Ti3Cu (Pm-3m), on the lattice of Zr3Cu by r2SCAN => electronic density of states near the Fermi level (within about 0.2 eV) 1.138 states/eV per atom, average Fermi velocity 2.381 10⁵ m/s, spin polarization near the Fermi level 3.21 %, highest spin moment of any atom 1.238 Bohr magnetons
Cu2 Sc1 Si2 (I4/mmm), at 16 GPa by PBEsol+SOC => electronic density of states near the Fermi level (within about 0.2 eV) 0.224 states/eV per atom
In1 La1 Se1 Te1 (R3m), lattice fixed to that of SmInTeSe by PBEsol => electronic density of states near the Fermi level (within about 0.2 eV) 0.076 states/eV per atom
Re1 Se1 Te3 Ti1 (P3m1), lattice fixed to that of TiZrSeTe3 by r²SCAN+rVV10 => electronic density of states near the Fermi level (within about 0.2 eV) 0.561 states/eV per atom
N1 Ti1 Zr2(11-20) (P63/mmc), 4.8-Å-thick slab by HISS => electronic density of states near the Fermi level (within about 0.2 eV) 0.542 states/eV per atom
KCo2S2 (I4/mmm) by HSEsol => electronic density of states near the Fermi level (within about 0.2 eV) 0.126 states/eV per atom, spin polarization near the Fermi level -100 %, highest spin moment of any atom 2.311 Bohr magnetons
Ba2Pd2SiGe5 (Amm2), +1.2% shear strain between [010] and [100] by HISS => electronic density of states near the Fermi level (within about 0.2 eV) 0.293 states/eV per atom, E_strain 0.167 meV per atom, τ_shear 0.226 GPa
Ti6MnSb2 (P-62m) by TM => electronic density of states near the Fermi level (within about 0.2 eV) 1.106 states/eV per atom
In2 Mg3 Pt2 (R-3m) by r2SCAN => electronic density of states near the Fermi level (within about 0.2 eV) 0.279 states/eV per atom, isotropic shear modulus μ (Hill approximation) 28.88 GPa, Young's modulus (Voigt–Reuss–Hill average) 78.79 GPa, C11 165.8 GPa, C12 125.3 GPa, C13 39.35 GPa
Ba1 Li2 Ni3 (P6/mmm), lattice fixed to that of BaNi3Zn2 by AM05 => electronic density of states near the Fermi level (within about 0.2 eV) 0.432 states/eV per atom, highest spin moment of any atom 0.000 Bohr magnetons
Ge2 Ta2 Ti1(100) (P4/mbm), 13.4-Å-thick slab by r²SCAN+SOC => electronic density of states near the Fermi level (within about 0.2 eV) 0.558 states/eV per atom
Ir2 Rh2 Sc3 Zr1 (P4mm) by PBEsol => electronic density of states near the Fermi level (within about 0.2 eV) 0.466 states/eV per atom